Computed values

Within r²SCAN+rVV10, BiLaMg2O6 in R-3 is found to have a unit cell volume (hexagonal axes) of 409.4 Å³ and a number of atoms in the cell of 30.
TiGaInScO6 in R3 was studied in PET-OMat-S (machine-learned potential), where its unit cell volume (hexagonal axes, Z = 3) equals 349.4 Å³.
Lu2Zr2Ag in I4/mmm was studied in HSE03, where its unit cell volume equals 242.6 Å³ and its number of formula units Z equals 2.
Within DFT (PBEsol), Cu2Pt3Ba in P6/mmm is found to have a unit cell volume (Z = 1) of 105.6 Å³.
RuNiMo2 in Pmmn was studied in DFT (r2SCAN), where its unit cell volume equals 109.8 Å³, its number of atoms in the cell equals 8 and its volume per atom equals 13.72 Å³.
Ti2SrO5 in C2 was studied in DFT (r2SCAN), where its unit cell volume (Z = 4) equals 374.4 Å³ and its volume per atom equals 11.70 Å³.
Within r²SCAN+U+rVV10, Cu3KO4 in Cmmm is found to have a unit cell volume of 222.9 Å³ and a number of atoms in the cell of 16.
Within r²SCAN+rVV10, RbNpSnTe3 in P21/m is found to have a unit cell volume of 473.4 Å³ and a number of formula units Z of 2.
Li4Au4Ge in I4/mmm was studied in DFT (PBEsol), where its unit cell volume equals 285.6 Å³ and its number of formula units Z equals 2.
SrNi2Sn2 in I4/mmm was studied in DFT (r2SCAN), where its unit cell volume (10 atoms) equals 215.1 Å³ and its volume per atom equals 21.51 Å³.
Si3C2Ge in P3m1 was studied in DFT (r2SCAN), where its unit cell volume equals 78.73 Å³ and its number of formula units Z equals 1.
Within SevenNet-0 (machine-learned potential), In4PAs3 in Amm2 is found to have a unit cell volume of 458.9 Å³ and a number of formula units Z of 2.